DFT results

Compound  Space group  System  Theory  Remark  Result
Cu₃In  Pm3̄m, cubic  -  SG4  -  heat of formation 0.01 eV/atom
ordered PdSn₀.₅Ge₀.₅  Pmc2₁, orthorhombic  recoil-free γ-ray resonance absorption by tin-119  DFT (r2SCAN)  -  isomeric shift of Sn referred to CaSnO₃ or SnO₂ 1.90 mm/s; quadrupole splitting (QS) at the Sn site 0.73 mm/s; electric field gradient V_zz at Sn -8.61 ×10²¹ V/m²; Sn quadrupolar asymmetry parameter η_Q 0.34
SnGe2Se3  P21/m  -  r2SCAN+rVV10  -  mean Bader atomic volume of tin 23.4 Å^3; mean Bader atomic volume of germanium 19.7 Å^3; mean Bader atomic volume of selenium 28.0 Å^3
amorphous Ti₀.₃₉Al₀.₃₇Hf₀.₂₄Ox  -  -  r2SCAN+rVV10  a learned potential made the glass  average Born effective charge of Al 3.12 e; average Born effective charge of Hf 4.95 e; average Born effective charge of O -2.30 e; average Born effective charge of Ti 4.64 e